Simulation summary

HSE06+D3 gives In6AlGaSe6S2 in P1, triclinic a cell volume (16 atoms) of 448.7 Å³.
PBEsol+U predicts that LaBiV2O8 in I-4m2, tetragonal has a cell volume (Z = 2) of 355.3 Å³.
rev-vdW-DF2 gives CsInCl3 in Fm-3m, cubic a cell volume of 1317 Å³ and a number of formula units Z of 8.
HSE06 hybrid DFT gives NbW3 in P42/mmc, tetragonal a cell volume (Z = 2) of 131.6 Å³.
DFT (PBEsol) gives InGa4N5 in R3m, rhombohedral a cell volume (hexagonal axes) of 364.8 Å³ and a number of formula units Z of 3.
MACE-MPA-0 (machine-learned potential) gives Ca2NiGe2 in C2/m, monoclinic a cell volume (20 atoms) of 421.0 Å³.
r2SCAN meta-GGA gives Mn3Te4 in C2/m a cell volume (Z = 2) of 368.1 Å³.
DFT (PBEsol) gives Ge4Sn in R3m, rhombohedral a cell volume (hexagonal axes) of 755.3 Å³ and a number of formula units Z of 6.
SOGGA11 predicts that InGa2AlSb4 in P-42m, tetragonal has a cell volume (8 atoms) of 245.4 Å³.
r2SCAN+rVV10 predicts that NaGaAlAsTe2 in Pmm2, orthorhombic has a cell volume of 164.6 Å³ and a number of formula units Z of 1.
SCAN gives Mg2ZnTe3 in P63/mcm, hexagonal a cell volume (Z = 2) of 329.4 Å³.
r2SCAN meta-GGA gives HgSi29N40 in Pm, monoclinic a cell volume of 744.1 Å³, a number of formula units Z of 1 and a volume per atom of 10.63 Å³.
r2SCAN meta-GGA gives TaFe3 in R3m, rhombohedral a cell volume (hexagonal axes) of 472.3 Å³, a number of atoms in the cell of 36 and a volume per atom of 13.12 Å³.
r2SCAN meta-GGA predicts that LiGa2Ge2 in P3m1, trigonal has a cell volume of 97.65 Å³ and a number of formula units Z of 1.
r2SCAN meta-GGA gives Sr2SnS3 in C2/c, monoclinic a cell volume (24 atoms) of 649.2 Å³.
PET-MAD-S 1.6 (machine-learned potential) gives KNa2YBrCl5 in P1 a cell volume (Z = 1) of 290.8 Å³ and a volume per atom of 29.08 Å³.
r2SCAN meta-GGA gives LiAgBeSiS4 in I-4 a cell volume (Z = 2) of 296.5 Å³.
DFT (PBEsol) gives ScAgHf2O6 in I-42m, tetragonal a cell volume of 243.0 Å³ and a number of atoms in the cell of 20.
r2SCAN meta-GGA predicts that MgLi2PbS4 in I-42m, tetragonal has a cell volume of 365.1 Å³ and a number of formula units Z of 2.
r2SCAN meta-GGA predicts that SrCu3SbO5 in Pmmm, orthorhombic has a cell volume of 139.7 Å³ and a number of formula units Z of 1.
DFT (PBEsol) predicts that U3FePt2Ga3 in P-6, hexagonal (remark: doubtful) has a cell volume of 158.6 Å³ and a number of formula units Z of 1.
r2SCAN+SOC gives HfIr2In in I4/mmm a cell volume (Z = 2) of 134.7 Å³.
r2SCAN+D3(BJ) gives As2O3 in R3m a cell volume (hexagonal axes, 15 atoms) of 267.8 Å³.
HSE12s gives Pt2HfGe2 in I4/mmm, tetragonal a cell volume (Z = 2) of 172.8 Å³.